DFT results

DFT (r2SCAN) run on monoclinic La₅Sn₄ (C2/m, #12) finished: shortest Sn–Sn bond length = 3.03 Å, shortest La–Sn bond length = 3.24 Å
r²SCAN+U shifted to the HSE06 gap run on monoclinic Li₄TiMoO₆ (C2, #5) finished: calculated absorption onset energy minus bandgap = 0.34 eV, threshold energy for direct absorption of 10 per micrometer = 2.81 eV, direct absorption coefficient at 589 nm = 1.2 per μm, limiting efficiency of a 0.5-micrometre-thick solar cell based on the direct absorption spectrum = 12.0 %